DFT results

YbCuBi (space group P63mc) by r2SCAN => band centre from the Fermi level (filled shells, Bi 6s) -11.91 eV, electrons per atom (filled shells, Bi 6p) 3.7, band centre from the Fermi level (filled shells, Bi 6p) -3.48 eV